| crystal | space group | case | theory | remark | result |
|---|---|---|---|---|---|
| SrMgZnF6 | P312 | +1% biaxial strain in the (0001) plane, other dimensions held | HSE06 hybrid DFT | - | average nearest-neighbour interatomic distance 2.060 Å; minimum first-shell distance around Mg 2.001 Å; longest Mg bond length in the first coordination shell 2.001 Å |
| beryllium oxide(0001) surface | P6_3/m | 8.3 Å film | HSE06 hybrid DFT | - | average nearest-neighbour interatomic distance 1.552 Å; distance between the top and bottom atomic planes of the slab 6.832 Å; shortest interatomic contact 1.504 Å |
| HoY2O4I | P4/mmm | on the lattice of HoBi2O4I | DFT (PBEsol) | - | average nearest-neighbour interatomic distance 2.371 Å; average distance from the Y site to its 4 nearest neighbors 2.149 Å |
| WTa2Al8 | C2/m | -3% uniaxial strain along [001], other dimensions held | r2SCAN meta-GGA | - | average nearest-neighbour interatomic distance 2.647 Å; minimum first-shell distance around Al 2.632 Å; longest Al bond length in the first coordination shell 2.909 Å |
| RuNbCN | Amm2 | on the lattice of RuMoCN | r2SCAN meta-GGA | - | average nearest-neighbour interatomic distance 2.082 Å; average distance from the Nb site to its 6 nearest neighbors 2.181 Å |
| zirconium disulfide | P6_3mc | +3.6% uniaxial strain along [0001], other dimensions held | HSE06+D3 | - | average nearest-neighbour interatomic distance 2.558 Å; minimum first-shell distance around Zr 2.558 Å; longest Zr bond length in the first coordination shell 2.558 Å |
| ordered RbZn1.5Cd2.5PAs2 | Fmm2 | on the lattice of Cs2Zn3Cd5P2As4 | HSE06 hybrid DFT | - | average nearest-neighbour interatomic distance 2.756 Å; average distance from the Rb site to its 20 nearest neighbors 4.139 Å |
| BaRhBiO6 | P312 | (11-20) surface, 8.1 Å film | DFT (PBEsol) | - | average nearest-neighbour interatomic distance 1.979 Å; distance between the top and bottom atomic planes of the slab 7.814 Å; shortest interatomic contact 1.723 Å |
| beta-tungsten trioxide | Pbcn | at 9 GPa | HSE06 hybrid DFT | doubtful: two programs disagree under PBEsol | average nearest-neighbour interatomic distance 1.775 Å; minimum first-shell distance around W 1.749 Å; longest W bond length in the first coordination shell 2.089 Å |
| LaBiS | P4/nmm | -2.4% biaxial strain in the (001) plane, other dimensions held | r2SCAN meta-GGA | - | average nearest-neighbour interatomic distance 2.915 Å; minimum first-shell distance around Bi 2.966 Å; longest Bi bond length in the first coordination shell 2.966 Å |
| CdSiPBi | I2_12_12_1 | +2.4% uniaxial strain along [010], other dimensions held | r2SCAN meta-GGA | - | average nearest-neighbour interatomic distance 2.495 Å; minimum first-shell distance around Cd 2.684 Å; longest Cd bond length in the first coordination shell 2.869 Å |
| TiVO4 | I4_1md | - | r2SCAN meta-GGA | doubtful: the cell's symmetry or starting geometry may have kept it from a lower structure | average nearest-neighbour interatomic distance 1.859 Å; minimum first-shell distance around V 1.848 Å; longest V bond length in the first coordination shell 2.012 Å |
| chalcopyrite AuInS2 | - | on the lattice of AgInS2 | r2SCAN meta-GGA | - | average nearest-neighbour interatomic distance 2.512 Å; average distance from the Au site to its 4 nearest neighbors 2.532 Å |
| ordered In0.875Ga0.125Se0.5S0.5 | P3m1 | +1.5% uniaxial strain along [0001], other dimensions held | HSE06+D3 | - | average nearest-neighbour interatomic distance 2.559 Å; minimum first-shell distance around In 2.525 Å; longest In bond length in the first coordination shell 2.800 Å |
| Zr3W3Ir2 | Pmm2 | on the lattice of Zr3Nb3Ir2 | r2SCAN meta-GGA | - | average nearest-neighbour interatomic distance 2.681 Å; average distance from the W site to its 14 nearest neighbors 3.059 Å |
| B27 titanium monosilicide | - | +4.5% shear strain between [010] and [001] | r2SCAN meta-GGA | - | average nearest-neighbour interatomic distance 2.448 Å; minimum first-shell distance around Ti 2.543 Å; longest Ti bond length in the first coordination shell 2.753 Å |
| GaAl6NAs6 | Cm | +2.4% uniaxial strain along [100], other dimensions held | r2SCAN meta-GGA | - | average nearest-neighbour interatomic distance 2.313 Å; minimum first-shell distance around N 1.933 Å; longest N bond length in the first coordination shell 2.196 Å |
| hexagonal indium nitride | - | +1.5% shear strain between [11-20] and [1-100] | r2SCAN meta-GGA | - | average nearest-neighbour interatomic distance 2.160 Å; minimum first-shell distance around N 2.160 Å; longest N bond length in the first coordination shell 2.171 Å |
| TiVS2Te2 | P-6m2 | on the lattice of TiMoS2Te2 | r²SCAN+rVV10 | - | average nearest-neighbour interatomic distance 2.575 Å; average distance from the V site to its 6 nearest neighbors 2.678 Å |
| CuAlF6 | P-3 | -2.4% biaxial strain in the (0001) plane, other dimensions held | DFT (PBEsol) | doubtful | average nearest-neighbour interatomic distance 1.843 Å; minimum first-shell distance around Cu 1.885 Å; longest Cu bond length in the first coordination shell 1.902 Å |
| D019 V3Sn | - | -1.5% biaxial strain in the (0001) plane, other dimensions held | r2SCAN meta-GGA | - | average nearest-neighbour interatomic distance 2.578 Å; minimum first-shell distance around Sn 2.771 Å; longest Sn bond length in the first coordination shell 2.849 Å |
| ZrNb3N4 | Pm-3m | on the lattice of ZrSc3N4 | r2SCAN meta-GGA | - | average nearest-neighbour interatomic distance 2.263 Å; average distance from the Nb site to its 6 nearest neighbors 2.263 Å |
| NbVRu3Si2 | R3m | +3% biaxial strain in the (0001) plane, other dimensions held | r2SCAN meta-GGA | - | average nearest-neighbour interatomic distance 2.552 Å; minimum first-shell distance around V 2.560 Å; longest V bond length in the first coordination shell 3.118 Å |
| MgZn5Se6 | P3m1 | on the lattice of MgZn5S6 | DFT (PBEsol) | - | average nearest-neighbour interatomic distance 2.332 Å; average distance from the Se site to its 4 nearest neighbors 2.342 Å |
| HfCuNiAl | F-43m | on the lattice of HfPdNiAl | r2SCAN meta-GGA | - | average nearest-neighbour interatomic distance 2.698 Å; average distance from the Cu site to its 8 nearest neighbors 2.698 Å |
| RuCo5Ni | R3m | (11-20) surface, 6.3 Å film | r2SCAN meta-GGA | - | average nearest-neighbour interatomic distance 2.368 Å; distance between the top and bottom atomic planes of the slab 5.095 Å; shortest interatomic contact 2.302 Å |
| Mo3GaC2 | P6_3/mmc | on the lattice of Nb3GaC2 | r2SCAN meta-GGA | - | average nearest-neighbour interatomic distance 2.271 Å; d_avg (Mo site to first-shell neighbours) 2.176 Å |
| BaPdSiGe2(100) surface | I4mm | 9.0 Å film | r2SCAN meta-GGA | - | average nearest-neighbour interatomic distance 2.679 Å; distance between the top and bottom atomic planes of the slab 7.093 Å; shortest interatomic contact 2.449 Å |
| Hf5ZrMnMg5 | Imm2 | on the lattice of Hf5ZrMnZn5 | r2SCAN meta-GGA | - | average nearest-neighbour interatomic distance 2.742 Å; average distance from the Mg site to its 14 nearest neighbors 3.028 Å |
| U3Si | I4/mcm | (101) surface, 9.7 Å film | r2SCAN meta-GGA | - | average nearest-neighbour interatomic distance 2.740 Å; distance between the top and bottom atomic planes of the slab 7.668 Å; shortest interatomic contact 2.635 Å |
| In5PAs2Sb2 | I-4m2 | (100) surface, 8.8 Å film | r2SCAN meta-GGA | - | average nearest-neighbour interatomic distance 2.664 Å; distance between the top and bottom atomic planes of the slab 7.591 Å; shortest interatomic contact 2.530 Å |
| BaAg2As2 | I4/mmm | on the lattice of BaAg2Si2 | r2SCAN meta-GGA | - | average nearest-neighbour interatomic distance 2.744 Å; average distance from the As site to its 5 nearest neighbors 2.626 Å |